Formula & Space group & Functional & Result \\
\hline
CaAg$_2$SnS$_4$ & #23 & DFT (r2SCAN) & shear modulus 8.3 GPa; Young's modulus 22.9 GPa; Poisson ratio 0.38; density 4.40 g/cm³; hydrostatic bulk modulus 27.3 GPa; universal anisotropy index 5.0 \\
BaCr$_2$O$_6$ & #63 & r2SCAN+U & shear modulus 25 GPa; Young's modulus 63 GPa \\
Mn$_2$FeB$_2$ & #127 & DFT (r2SCAN) & shear modulus 163 GPa; Young's modulus 393 GPa \\
Sr$_2$MgNi$_4$Ge$_3$ & #115 & DFT (r2SCAN) & shear modulus 34.4 GPa; Young's modulus 91.2 GPa; Poisson ratio 0.33; density 6.12 g/cm³; hydrostatic bulk modulus 88.2 GPa; universal anisotropy index 0.50 \\